First-principles data

monoclinic V3AuO9 (space group C2/c) by DFT-r2SCAN -> unit-cell volume (Z = 4) 856.4 Å³, volume per atom 16.47 Å³
orthorhombic Nb4TaB6 (space group Cmmm) by DFT-r2SCAN -> cell volume (22 atoms) 236.9 Å³
Tl2CdZnF6 (space group Fm-3m) by DFT-PBEsol -> cell volume 612.0 Å³, number of formula units Z 4
monoclinic C8H14 (space group P2_1/c) by r2SCAN+rVV10 -> conventional cell volume 361.7 Å³, number of atoms in the cell 44
tetragonal GaYO2S (space group P4mm) by DFT-r2SCAN -> unit-cell volume 77.07 Å³, number of formula units Z 1
tetragonal LuOI (space group P4/nmm) by HSE06+D3(BJ) -> unit cell volume 130.0 Å³, number of atoms in the cell 6
rhombohedral In4HgP4Te (space group R3m) by DFT (LDA) -> unit cell volume (hexagonal axes) 793.6 Å³, number of formula units Z 3
C15 Al2Sc by rev-vdW-DF2 -> volume of the conventional unit cell (Z = 8) 431.0 Å³, volume per atom 17.96 Å³